zinc-blende GaAs, migration of the $\mathrm{Mg_{Ga}}$–$\mathrm{V_{Ga}}$ pair, 4- charge state
functional: RPA+ on HSE06's orbitals
remark: The guest and the vacancy have formal charges of one sign, so they may repel, and be kept together only by the definition; In r2SCAN a form with the empty site further from the guest, or the host further rearranged, lies up to 0.2 eV below the lowest compact form; The r2SCAN search in 216 sites also met a path whose top is at only about 1.8 eV; this method missed its lab check
migration energy E$_{m}$ for 3D transport: 2.10 eV

corundum Al$_{2}$O$_{3}$, diffusion of interstitial In, 3+ charge state
functional: r2SCAN meta-GGA
remark: this method missed its lab check
migration energy E$_{m}$ for 3D transport: 3.34 eV

rock-salt ZrN, diffusion of interstitial O
functional: r2SCAN meta-GGA
migration barrier for 3D percolation: 2.37 eV

fcc Pt, migration of the $\mathrm{Zn_{Pt}}$–$\mathrm{V_{Pt}}$ pair
functional: r2SCAN meta-GGA
migration barrier for 3D percolation: 1.24 eV
peak energy of the highest guest-atom jump: 0.53 eV
activation energy of the diffusion coefficient: 1.85 eV
single-vacancy formation energy: 0.58 eV
dopant–vacancy binding energy (positive for a bound pair): -0.04 eV

rhombohedral LaAlO$_{3}$, migration of the $\mathrm{Cl_{O}}$–$\mathrm{V_{O}}$ pair, 1+ charge state
functional: r2SCAN meta-GGA
remark: The final single points moved r2SCAN's barrier by +0.20 eV, so it depends on the k-points, or on which electronic state a run finds
barrier to migration along, but not necessarily only along, [1 1 0]: 3.42 eV
peak energy of the highest guest-atom jump: 3.40 eV

AlAs in F-43m, V migration by the interstitial mechanism, zinc-blende, charge 0, unpaired electrons: 5
functional: HSE06 hybrid DFT
migration barrier for 3D percolation: 0.96 eV

ordered zinc-blende In$_{0.5}$Ga$_{0.5}$As, diffusion of interstitial Ru, 1+ charge state, unpaired electrons: 1
functional: RPA+ on r2SCAN's orbitals
remark: The search reached its limit of time before it had tried every likely hop, so a lower path is likelier than usual; r2SCAN's gap at that k-point is only 0.45 eV in one structure, and the RPA is unsure at small gaps
diffusion barrier in the (0 0 1) plane: 0.60 eV

zinc-blende BAs, migration of the $\mathrm{Al_{B}}$–$\mathrm{V_{B}}$ pair, 3- charge state
functional: HSE06 hybrid DFT
remark: The r2SCAN search in 216 sites also met a path whose top is at only about 3.4 eV
migration barrier for 3D percolation: 3.87 eV
peak energy of the highest guest-atom jump: 1.08 eV

Nb$_{2}$GaC MAX phase, migration of the Nb vacancy, path: the easiest
functional: r2SCAN on a learned potential's paths
diffusion energy barrier: 4.16 eV

wurtzite BeO in P6$_{3}$mc, migration of the O vacancy, ion charge: -2, path: the easiest
functional: HSE06 on a learned potential's paths
diffusion energy barrier: 2.30 eV

CaF2 in Fm-3m, Li migration by the vacancy mechanism, fluorite-type, on Ca's site, paired with a vacancy of Ca, charge -3
functional: r2SCAN meta-GGA
remark: The guest and the vacancy have formal charges of one sign, so they may repel, and be kept together only by the definition
migration barrier for 3D percolation: 1.73 eV

ZnS, Ta migration by the interstitial mechanism, zinc-blende, charge +4, unpaired electrons: 1
functional: RPA+ on r2SCAN's orbitals
remark: In r2SCAN a form with the displaced host atom further from the guest, or the host further rearranged, lies up to 0.2 eV below the lowest compact form; this method missed its lab check
migration energy E$_{m}$ for 3D transport: 0.99 eV

Ge in Fd-3m, Sb migration by the interstitial mechanism, diamond-cubic, charge +1
functional: r2SCAN meta-GGA
migration barrier for 3D percolation: 0.80 eV

zinc-blende ZnSe, diffusion of interstitial Ru, 2+ charge state
functional: HSE06 hybrid DFT
remark: The program warned of excitonic_instability at the lowest form or on the highest hop, so an electronic state may not be the lowest; At the highest saddle the closed shell isn't the lowest electronic state; If the spin changes on the way, to 2 unpaired electrons, the barrier in r2SCAN in the smaller cell could be as low as 1.50 eV; If the spin changes on the way, to 4 unpaired electrons, the barrier in r2SCAN could be as low as 1.34 eV; this method missed its lab check
migration energy E$_{m}$ for 3D transport: 2.46 eV

4H-SiC, migration of the $\mathrm{O_{C}}$–$\mathrm{V_{C}}$ pair, 2+ charge state
functional: CCSD(T) embedded in RPA+
remark: The region's orbitals weren't clearly set apart from the rest in both structures, so the two regions may not be alike; this method missed its lab check
diffusion barrier in the (0 0 1) plane: 4.15 eV

bixbyite Y$_{2}$O$_{3}$, diffusion of interstitial H, 1+ charge state
functional: HSE06 hybrid DFT
migration barrier for 3D percolation: 0.94 eV

Mg$_{2}$VO$_{4}$ in I4$_{1}$/amd, migration of the Mg vacancy, ion charge: 2, path: the easiest
functional: r2SCAN+U on a learned potential's paths
diffusion energy barrier: 0.75 eV

AgMg2AlS4 in I-42m, Ag migration by the interstitial mechanism, charge: 1, path: the easiest
functional: HSE06 on a learned potential's paths
diffusion energy barrier: 0.17 eV

LaY$_{3}$O$_{6}$ in Ia$\bar{3}$, migration of the O vacancy, ion charge: -2, path: the easiest
functional: r2SCAN on a learned potential's paths
diffusion energy barrier: 0.71 eV

diamond-cubic C, migration of the $\mathrm{Ge_{C}}$–$\mathrm{V_{C}}$ pair, 2- charge state
functional: r2SCAN meta-GGA
migration barrier for 3D percolation: 8.23 eV
peak energy of the highest guest-atom jump: 8.23 eV

In2O3, Mo migration by the interstitial mechanism, bixbyite, charge +3, unpaired electrons: 3
functional: RPA+ on HSE06's orbitals
remark: At the lowest form or the saddle a carrier is only weakly bound, and spreads over much of the supercell; r2SCAN's value in the smaller cell, where this and the later corrections are taken, differs from the larger cell's by 0.21 eV; HSE06's own value at that k-point differs by 0.55 eV from that with the cell's usual sampling, so the defect's levels disperse or its state differs; The program warned of gap_may_close; this method missed its lab check
migration energy E$_{m}$ for 3D transport: 2.52 eV

β-Ga$_{2}$O$_{3}$, diffusion of interstitial C, neutral charge state
functional: RPA+ on r2SCAN's orbitals
remark: this method missed its lab check
barrier height for migration in the [0 1 0] direction: 1.84 eV

NiPdGe in P4/nmm, migration of the Ni vacancy, path: the easiest
functional: r2SCAN on a learned potential's paths
diffusion energy barrier: 1.45 eV

MgO, S migration by the interstitial mechanism, rock-salt, charge +2
functional: r2SCAN meta-GGA
remark: this method missed its lab check
diffusion barrier in the (1 1 1) plane: 0.33 eV

GaP, As migration by the interstitial mechanism, zinc-blende, charge +1
functional: RPA+ on r2SCAN's orbitals
migration energy E$_{m}$ for 3D transport: 0.83 eV

TaC in Fm-3m, Si migration by the vacancy mechanism, rock-salt, on Ta's site, paired with a vacancy of Ta
functional: r2SCAN meta-GGA
remark: The lowest form has the vacancy as far from the guest as the definition allows, so they may repel, and be kept together only by the definition
migration barrier for 3D percolation: 4.30 eV
peak energy of the highest guest-atom jump: 1.22 eV

zinc-blende InP, diffusion of interstitial Hf, 4+ charge state
functional: RPA+ on r2SCAN's orbitals
migration energy E$_{m}$ for 3D transport: 2.50 eV

α-quartz GeO$_{2}$, diffusion of interstitial Pd, 2+ charge state
functional: r2SCAN meta-GGA
ΔE$_{m}$ ([0 0 1] direction): 0.90 eV
activation barrier for 3D migration (upper bound): 1.67 eV

orthorhombic YF$_{3}$, diffusion of interstitial Co, neutral charge state, unpaired electrons: 1
functional: r2SCAN meta-GGA
ΔE$_{m}$ ([0 1 0] direction): 0.23 eV
activation barrier for 3D migration (upper bound): 0.79 eV

TiSi2 in Fddd, Zr migration by the vacancy mechanism, C54, on Ti's site, paired with a vacancy of Ti
functional: r2SCAN meta-GGA
migration barrier for 3D percolation: 3.97 eV
peak energy of the highest guest-atom jump: 3.97 eV

wurtzite AlN, diffusion of interstitial Be, 2+ charge state
functional: RPA+ on HSE06's orbitals
remark: The lowest form's or the saddle's largest moves, in the smaller cell and then in HSE06, add up to over 0.8 Å, so HSE06's value is less sure; this method missed its lab check
diffusion barrier in the (0 0 1) plane: 0.94 eV

β-Si$_{3}$N$_{4}$, diffusion of interstitial Al, 3+ charge state
functional: HSE06 hybrid DFT
remark: this method missed its lab check
barrier height for migration in the [0 0 1] direction: 0.23 eV